Computed values

- hexagonal C(0001) contact on PrSF(001): r²SCAN+rVV10 with HSE06 band edges (remark: this method failed a lab check: a barrier's change between two metals on one substrate; 4f levels left out) Schottky barrier Φn 0.0950 eV, Schottky barrier Φp 1.98 eV
- R-3m PtCoO2(0001) on Pnma SrCaGe(001): r²SCAN+rVV10 with HSE06 band edges (remark: this method failed a lab check: a barrier's change between two metals on one substrate) Schottky barrier Φn 0.77 eV, Schottky barrier Φp 0.09 eV